Simulation summary

1. YInSc2Te2 (P4mm, no. 99): r2SCAN meta-GGA density of states within about 0.4 eV of the Fermi level 0.826 states/eV per atom
2. iridium(111)/zirconium nitride (110) interface: r2SCAN+rVV10 (remark: this method failed its lab check) work of separation 3.61 J/m², work of adhesion (at most twice the metal's surface energy) 3.61 J/m², contact angle 76 degrees
3. TiRhGe (Pnma): r2SCAN meta-GGA field gradient Vzz (Ge) 2.52 ×10²¹ V/m², field gradient's asymmetry (Ge) 0.12, quadrupole coupling size (Ge) 11.9 MHz, highest NQR line (Ge) 1.98 MHz
4. TiCr2AlC2 (chromium titanium aluminum carbide) (P63/mmc, no. 194): r2SCAN meta-GGA highest mode slope 4.1 cm-1/GPa, highest mode Gruneisen parameter 1.02, least Gruneisen parameter of modes from 50 cm-1 0.89, bulk modulus 166 GPa
5. SrGa2O4 (strontium gallate) (P21/c, no. 14): r2SCAN meta-GGA shear modulus 40.0 GPa, Young's modulus 105 GPa, Poisson ratio 0.31, density 4.89 g/cm³, hydrostatic bulk modulus 88.7 GPa, universal anisotropy index 0.24
6. AlCl3 (aluminium chloride) (R-3, no. 148): r2SCAN+rVV10 electron mass (in the ab plane) 1.4 m_e, electron mass (along c) 1.4 m_e
7. β-silicon nitride (P63/m, no. 176), complex formed by Al at the Si position and Ge at the Si position: r2SCAN meta-GGA transition level above valence band (0/-1) 0.18 eV
8. Ga4AlInN6 (Cmmm, no. 65), +1.6% uniaxial strain parallel to [001]: r2SCAN meta-GGA (remark: without LO-TO splitting) highest zone-center phonon 706 cm⁻¹